Simulation summary

| Crystal | Space group | Method | Result |
|---|---|---|---|
| FeSi-type RuSi | P213 | DFT (PBE) | unit-cell volume 106.1 Å³; number of formula units Z 4 |
| Nb3Ru5Cu4 | Pmmm | MACE-MPA-0 (machine-learned potential) | unit-cell volume 169.9 Å³; number of atoms in the cell 12 |
| ReTiMoS6 | P3m1 | rVV10 | unit-cell volume (Z = 1) 167.7 Å³ |
| TlCu4Mg7Al4Se16 | P2 | r2SCAN meta-GGA | unit-cell volume 1563 Å³; number of formula units Z 2 |
| MnSc2S2Se2 | P1 | DFT (PBEsol) | unit-cell volume 178.4 Å³; number of formula units Z 1 |
| Al2Ni | P-3m1 | EAM (force field) | unit-cell volume 40.27 Å³; number of formula units Z 1 |
| Ba2V2O5 | P4/mmm | PET-OMat-S (machine-learned potential) | unit-cell volume (9 atoms) 134.9 Å³ |
| Hg2TeS | R-3m | PET-OMat-S (machine-learned potential) | unit-cell volume (hexagonal axes) 304.3 Å³; number of formula units Z 3 |
| alpha-calcium | - | RPBE | unit-cell volume (4 atoms) 177.6 Å³ |
| MoNi3Al2 | P4/mmm | DFT (PBEsol) | unit-cell volume 72.11 Å³; number of formula units Z 1; volume per atom 12.02 Å³ |
| Cu6Zn3Al | P2_1/m | r2SCAN meta-GGA | unit-cell volume 246.4 Å³; number of formula units Z 2 |
| In3GaP2As2 | P-4m2 | DFT (PBEsol) | unit-cell volume 405.3 Å³; number of formula units Z 2; volume per atom 25.33 Å³ |